At the DFT (r2SCAN) level, Ni₂RuInC in P4/mmm, No. 123 shows a formation energy of -0.03 eV per atom.

According to r2SCAN + spin-orbit coupling, holes in TaCoGe in Pnma, No. 62 (remark: The undoped crystal's own electrons and holes change the coefficient by 10 μV/K or more up to 10²¹ per cm³ at 300 K, up to 10²¹ at 600 K and up to 10²¹ at 900 K, and the second set's often at heavier doping and lower temperature too. Those values, of which some even have their sign reversed, hang on the overlap, and on giving electrons and holes the same relaxation time. HSE06 gives these bands no gap) has a Seebeck coefficient at 300 K (doping 1e+18 per cm³) of 5 μV/K, a Seebeck coefficient at 300 K (doping 1e+19 per cm³) of 5 μV/K, a Seebeck coefficient at 300 K (doping 1e+20 per cm³) of 9 μV/K and a Seebeck coefficient at 300 K (doping 1e+21 per cm³) of 22 μV/K.

At the GW (G0W0 from r2SCAN) level, Na7Al(CO3)2(HCO3)2F4 in P-1 shows a calculated band gap of 9.18 eV.

At the DFT (r2SCAN) level, Hf3Ti3Te4Se2 in R32 (2 + 2 superlattice) shows a formation energy of -0.89 eV per atom.

According to PBEsol+SOC, Mg₅Y in P2/m, No. 10 has a calculated band gap of 0.00 eV.

According to DFT (r2SCAN), Rb₂PbSi₃O₉ in P6₃/m, No. 176 has an electrons per atom (filled shells, Rb 4p) of 6.0, a band centre from the valence band top (filled shells, Rb 4p) of -8.54 eV, an electrons per atom (filled shells, Pb 6s) of 0.8, a band centre from the valence band top (filled shells, Pb 6s) of -7.47 eV, an electrons per atom (filled shells, Pb 6p) of 0.9 and a band centre from the valence band top (filled shells, Pb 6p) of -4.02 eV.

At the r2SCAN+U level, CsCoO₂ in Cmcm, No. 63 shows a calculated least direct gap of 2.32 eV.

At the r2SCAN+U level, PbCu₂F₆ in C2/m, No. 12 shows an energy above hull of 26 meV/atom, a density of 5.71 g/cm³ and a formation energy with spin-orbit coupling of -2.049 eV/atom.

At the MACE-MPA-0 (machine-learned potential) level, LaCuS₂ in Pmma, No. 51 shows a lowest optical phonon at the zone centre (negative if imaginary) of -41.46 cm⁻¹.

According to DFT-PBEsol, VTaP₂ in Pmc2₁, No. 26 (remark: without LO-TO splitting) has a highest zone-center phonon of 417 cm⁻¹.

At the DFT (r2SCAN) level, zinc sulphide in P3m1, No. 156 shows an elastic constant (C11) of 129 GPa, an elastic constant (C12) of 59.9 GPa, an elastic constant (C13) of 45.1 GPa, an elastic constant (C33) of 147 GPa, an elastic constant (C44) of 30.6 GPa and an elastic constant (C14) of 0.0 GPa.

At the DFT (r2SCAN) level, Y6Zn23P in Fm-3m shows a formation energy of -0.46 eV per atom.